{"compound": "LaSc3S6", "space_group": "P2_1/m", "system": "temp. 600 K", "method": "DFT-r2SCAN", "frequency at which the normalised accumulated lattice thermal conductivity for 100 nm crystallites reaches 50% [cm⁻¹]": 71, "frequency at which the normalised accumulated lattice thermal conductivity for 100 nm crystallites reaches 90% [cm⁻¹]": 185}
{"compound": "Ti6IrSn", "space_group": "Pm-3", "method": "DFT-r2SCAN", "density of states at the Fermi level [per eV per atom]": 1.08}
{"compound": "FrLi(NH2)2", "space_group": "P6222", "method": "DFT-r2SCAN", "Bader partial charge averaged over Fr sites [e]": 0.81, "Bader partial charge averaged over Li sites [e]": 0.89, "Bader partial charge averaged over N sites [e]": -1.38, "Bader partial charge averaged over H sites [e]": 0.26}
{"compound": "Se", "space_group": "C2/m", "system": "external pressure of 6 GPa", "method": "rev-vdW-DF2", "remark": "doubtful", "mean nearest-neighbour distance [angstrom]": 2.303, "average first-shell bond length around the Se site [angstrom]": 2.303}
{"compound": "Ir2MnGa", "space_group": "Fm-3m", "method": "DFT-r2SCAN", "colour parameter L*": 75, "CIELAB a*": 2, "CIE b*": -1, "chroma C*": 3}
{"compound": "cubic ZrOS(100) grown on rock-salt NiO(100)", "method": "r2SCAN+rVV10 with HSE06 band edges", "band offset VBM(film) − VBM(substrate) [eV]": 0.142, "band offset CBM(film) − CBM(substrate) [eV]": -1.00}
{"compound": "tellurantimony (Sb2Te3)", "method": "r2SCAN+rVV10", "energy barrier for interlayer sliding [meV Å⁻²]": 2.81}
{"compound": "wurtzite AlN", "space_group": "P63mc", "system": "O on N's site next to interstitial N", "method": "DFT-HSE06", "remark": "O_N–N_i(+2) is lower with its parts further apart; the host may rearrange around O_N–N_i(+2); the host may rearrange around O_N–N_i(+1)", "transition level ε(+2/+1) measured from the VBM [eV]": 0.74, "transition level ε(+2/+1) measured down from the CBM [eV]": 4.86}
{"compound": "BaSi2", "space_group": "P6/mmm", "system": "(10-10) slab, terminated by half a plane of Ba over Si", "method": "DFT-r2SCAN", "surface energy per unit area [J/m^2]": 0.5}
{"compound": "CsNaH2I4", "space_group": "I422", "method": "DFT-HSE06", "average volume per atom [Å³/atom]": 38}
{"compound": "LaTa4O12", "space_group": "Im-3m", "method": "DFT-r2SCAN", "remark": "the magnetic order is undecided", "maximum local moment m_max [μ_B]": 0.09, "saturation magnetisation μ_0M_s [T]": 0.05, "absolute DOS spin polarization at EF [%]": 74, "energetic preference for ferromagnetism over the lowest-lying alternative ordering [meV per magnetic atom]": 3}
{"compound": "Ca2MgAu2Ga3", "space_group": "Cm", "method": "DFT-r2SCAN", "hyperbolic bandwidth [eV]": 0.00, "average interband dielectric loss factor ε″ over the 800–2500 nm band": 34}